Calculated properties

With DFT-HSE06, we obtain for PbZnNiO4 (Imma) a calculated smallest valence-to-conduction band separation at the same k-point of 1.51 eV and a calculated Eg (with SOC) of 1.53 eV.